Simulation summary

Compound  Symmetry  Theory  Index of refraction at 589 nm (excitons included)
Li3BrI2  Imm2  HSE06+BSE  2.000
Be₄Si₃CN₈  C2  HSE06+BSE  2.130
KRuAlH₆  P312  G0W0+BSE  2.119